Crystal; Space group; Functional; Remark; Result
TiNb5Sb2; P-4m2; DFT (r2SCAN); -; "unit cell volume 146.2 Å³; number of formula units Z 1"
Be2ZnHgS4; P-42m, No. 111; DFT (PBEsol); -; "unit cell volume 142.7 Å³; number of formula units Z 1; volume per atom 17.83 Å³"
Ti2NbV2Fe; C2/m, No. 12; PET-OMat-S (machine-learned potential); -; "unit cell volume 183.1 Å³; number of formula units Z 2"
NbMoB2; Amm2, No. 38; AM05; -; "unit cell volume 85.00 Å³; number of atoms in the cell 8"
TaCo2; Fd-3m, No. 227; DFT (r2SCAN); doubtful; "unit cell volume (Z = 8) 308.3 Å³; volume per atom 12.85 Å³"
SnSSe; C2, No. 5; DFT (PBEsol); -; "unit cell volume 594.2 Å³; number of atoms in the cell 24"
LiLaCdP2; Pmmm, No. 47; DFT (PBE); -; unit cell volume (Z = 1) 101.5 Å³
CdZnSe2; R3m, No. 160; r2SCAN+rVV10; -; "unit cell volume (hexagonal axes) 303.7 Å³; number of formula units Z 3"
Sr2CdO3; Immm; DFT (r2SCAN); -; unit cell volume (Z = 2) 188.1 Å³
HfRh4Zn2Al; P4/mmm, No. 123; DFT (r2SCAN); -; "unit cell volume 113.2 Å³; number of atoms in the cell 8; volume per atom 14.15 Å³"
YB6; Pm-3m, No. 221; BLYP; -; "unit cell volume (Z = 1) 70.00 Å³; volume per atom 10.00 Å³"
Mg3P2; P-3m1, No. 164; PET-MAD-S 1.6 (machine-learned potential); -; "unit cell volume 96.96 Å³; number of atoms in the cell 5"
Ba3CrO5; I4/mcm, No. 140; DFT (PBE); -; "unit cell volume 635.0 Å³; number of atoms in the cell 36; volume per atom 17.64 Å³"
MgZr2N; R-3m; DFT (PBEsol); -; "unit cell volume (hexagonal axes, 12 atoms) 211.2 Å³; volume per atom 17.60 Å³"
RhCuAl6; Fm-3m, No. 225; SCAN; -; "unit cell volume 462.2 Å³; number of formula units Z 4"
HfGeO4; R-3m, No. 166; PET-OMat-S (machine-learned potential); -; "unit cell volume (hexagonal axes) 922.8 Å³; number of formula units Z 6; volume per atom 25.63 Å³"
C6H2Ga2Cl2O4; P-1, No. 2; HSE06+D3; -; "unit cell volume (Z = 1) 213.9 Å³; volume per atom 13.37 Å³"
RuAl3; P6_3/mmc, No. 194; DFT (PBEsol); -; unit cell volume (Z = 2) 121.9 Å³
cubic Laves phase LaAl2; Fd-3m; SevenNet-l3i5 (machine-learned potential); -; "unit cell volume 542.0 Å³; number of formula units Z 8"
Sr9Ag3Ir8O36; R3; DFT (r2SCAN); -; "unit cell volume (hexagonal axes) 2515 Å³; number of atoms in the cell 168; volume per atom 14.97 Å³"
LiRuIn2; F-43m, No. 216; DFT (r2SCAN); -; unit cell volume (Z = 4) 275.4 Å³
PbO; Pnma; r2SCAN+rVV10; -; "unit cell volume (Z = 4) 150.2 Å³; volume per atom 18.78 Å³"
RhAg3Zn4; P4/mmm, No. 123; DFT (r2SCAN); -; unit cell volume (8 atoms) 119.5 Å³
W2NbB2; P4/mbm, No. 127; LAK; -; "unit cell volume 121.4 Å³; number of formula units Z 2"